Simulation summary

formula, symmetry, functional, result
Bi4As2Se3, P-3m1, r²SCAN, E_form -0.22 eV per atom
HgZnSn2Sb4, I-4, r2SCAN+rVV10, volumetric mass density 6.30 g/cm3; formation energy with respect to competing phases 26 meV/atom; energy of cohesion 2.59 eV per atom; D(EF) 0.003 per eV per atom